First-principles data

| crystal | symmetry | theory | bulk modulus B_0 [GPa] |
|---|---|---|---|
| Lu₂ZnS₄ | Fd3̄m | r2SCAN | 76 |
| TaNi2 | I4/mmm | r2SCAN | 235 |
| Be2Ge3O8 | P2/m | r2SCAN | 203 |
| Sc₂ZrSnB | P4/mmm | r2SCAN | 100 |